{"compound": "tetragonal La4Si2O7S3", "space_group": "I41/amd", "system": "evaluated at temperature T = 300 K", "method": "r2SCAN meta-GGA", "phonon thermal conductivity along the a axis [W/m·K]": 2.0, "phonon thermal conductivity along b [W/m·K]": 2.0, "c-axis lattice thermal conductivity [W/m·K]": 1.4}
{"compound": "IrAsS4", "space_group": "C2/m", "system": "at 300 K", "method": "r2SCAN+rVV10", "heat-carrier mean free path (median) [nm]": 77, "median v_g of heat-carrying phonons [km/s]": 3.3, "median phonon scattering time for heat-carrying modes [ps]": 21}
{"compound": "rhombohedral Ba3La3YTe8", "space_group": "R-3m", "method": "r2SCAN+rVV10", "bare intraband plasma frequency ħω_p [eV]": 2.57, "lowest bulk plasmon energy [eV]": 1.05, "width Δ(ħω) of the transparency band above the plasmon [eV]": 0.32, "absorptance averaged over the solar spectrum in the opaque limit [%]": 76, "luminous transmittance T_lum for a 10 nm thin film [%]": 86, "bandwidth of hyperbolic dispersion [eV]": 0.00}
{"compound": "C12H8F2N2", "space_group": "P21/c", "method": "r2SCAN+rVV10", "V_zz(N) [×10²¹ V/m²]": -11.0, "N-site field-gradient asymmetry parameter": 0.27, "magnitude of the N quadrupole coupling constant [MHz]": 5.42, "highest N NQR frequency [MHz]": 4.43, "V_zz(F) [×10²¹ V/m²]": 27.4, "F-site field-gradient asymmetry parameter": 0.21}
{"compound": "monoclinic Sc3GaAl2N6", "space_group": "Cm", "system": "-0.8% axial strain in the [001] direction", "method": "HSE06 hybrid DFT", "theoretical E_g (direct) [eV]": 3.875}
{"compound": "LiAgLuBiTe4", "space_group": "P2/m", "method": "PET-MAD-S 1.6 (machine-learned potential)", "enthalpy of formation [eV/atom]": -0.81}
{"compound": "Nd(SO4)(OH)", "space_group": "P21/c", "system": "Nd vacancy, in the growth that favours it most", "method": "r2SCAN with HSE06 band edges", "formation energy E_f of the defect with charge +2 for a Fermi level at the top of the valence band [eV]": 2.31, "formation energy E_f of the defect with charge 0 for a Fermi level at the top of the valence band [eV]": 5.02, "formation energy E_f of the defect with charge -1 for a Fermi level at the top of the valence band [eV]": 7.03, "formation energy E_f of the defect with charge -2 for a Fermi level at the top of the valence band [eV]": 9.87, "formation energy E_f of the defect with charge -3 for a Fermi level at the top of the valence band [eV]": 12.44}
{"compound": "tetragonal Ca4BiPO", "space_group": "I4mm", "method": "r2SCAN shifted to the HSE06 gap+SOC", "static refractive index n(0)": 2.73, "high-frequency dielectric constant": 7.44, "RI at 589 nm": 3.16, "static electronic birefringence": 0.072, "birefringence at a wavelength of 589 nm": 0.140, "absorption threshold for vertical transitions at α = 1 μm⁻¹ [eV]": 1.50}
{"compound": "rhombohedral Li7US6", "space_group": "R3", "method": "r2SCAN shifted to the HSE06 gap", "static refractive index n(0)": 2.13, "high-frequency dielectric constant": 4.52, "RI at 589 nm": 2.22, "static electronic birefringence": 0.046, "birefringence at a wavelength of 589 nm": 0.057, "Abbe no.": 14}
{"compound": "tetragonal RbFeF4", "space_group": "P4/mbm", "method": "r2SCAN+U", "energy above hull (E_hull) [meV/atom]": 7, "D_calc [g/cc]": 3.89}
{"compound": "tetragonal Os4Rh5", "space_group": "I4/mmm", "system": "same cell size and shape as Os4Pt5", "method": "r2SCAN meta-GGA", "average nearest-neighbour interatomic distance [Å]": 2.671, "mean distance between the rhodium site and the 12 closest atoms [Å]": 2.771}
{"compound": "tetragonal LiCu2AsS4", "space_group": "I-42m", "method": "DFT (PBEsol)", "remark": "doubtful", "m_e* [m₀]": 0.18}